First-principles data

crystal	symmetry	case	method	result
BaAgSi	P6₃/mmc, no. 194	-	r2SCAN	D(E) averaged from about 0.2 eV below to about 0.2 eV above EF 0.759 states/eV per atom; directionally averaged bare plasma frequency 4.311 eV; in-plane Drude plasma frequency 5.139 eV; ħω_p,c 1.712 eV; direction-averaged ρλ 15.89 10⁻¹⁶ Ω m²; ρλ perpendicular to the c-axis 11.78 10⁻¹⁶ Ω m²
BaGeP₂	I-42d, no. 122	-	RS-DDH	calculated largest gap near EF 1.095 eV; calculated energy separation between the highest filled and lowest empty states 1.095 eV
As2SeS2	P21/c	interstitial H	r²SCAN+rVV10 with HSE06 band edges	trap level Et − Ev (+1/-1) 1.34 eV; trap depth Ec − Et (+1/-1) 0.45 eV
GdPd₂Cd	P6₃/mmc, no. 194	-	r2SCAN	V/N 20.3 Å3/atom
monoclinic ZrO₂	P2₁/c, no. 14	Cl atom occupying an O lattice site complexed with a Sc atom occupying a Zr lattice site (ClO–ScZr)	HSE06	trap level Et − Ev (+2/0) 0.88 eV; trap depth Ec − Et (+2/0) 4.33 eV; trap level Et − Ev (0/-1) 5.00 eV; trap depth Ec − Et (0/-1) 0.21 eV
SeS	C2, no. 5	mobile holes (h⁺)	r²SCAN + spin-orbit coupling	thermopower S with 1e+18 carriers/cm³ at 600 K 691 μV/K; thermopower S with 1e+19 carriers/cm³ at 600 K 494 μV/K; thermopower S with 1e+20 carriers/cm³ at 600 K 300 μV/K; thermopower S with 1e+21 carriers/cm³ at 600 K 137 μV/K
Pd₃AuTe₈	C2/m, no. 12	-	r²SCAN+rVV10	DOS(EF) 0.56 per eV per atom
SrPd₃Si₂	P6/mmm, no. 191	-	r2SCAN	hyperbolic bandwidth 0.00 eV; avg. Im ε_inter for λ from 800 to 2500 nm 29
La2Ga7Al	P-4m2	-	r2SCAN	hyperbolic bandwidth 0.00 eV; avg. Im ε_inter for λ from 800 to 2500 nm 53
ordered Ga₁.₅Al₀.₅O₃	P-1, no. 2	n-type conduction	HSE06 + spin-orbit coupling	thermopower S with 1e+18 carriers/cm³ at 300 K -343 μV/K; thermopower S with 1e+19 carriers/cm³ at 300 K -159 μV/K; thermopower S with 1e+20 carriers/cm³ at 300 K -44 μV/K
Ti₂MoRh	P4/mmm, no. 123	-	r2SCAN	elastic stiffness constant C11 297 GPa; elastic stiffness constant C12 166 GPa; elastic stiffness constant C13 129 GPa; elastic stiffness constant C33 342 GPa; elastic stiffness constant C44 64.5 GPa; elastic stiffness constant C66 126 GPa
BiAsSe₃	R3m, no. 160	-	HSE06	calculated minimum direct band gap 0.77 eV; calculated band gap with SOC 0.47 eV; calculated SOC-corrected minimum direct gap 0.47 eV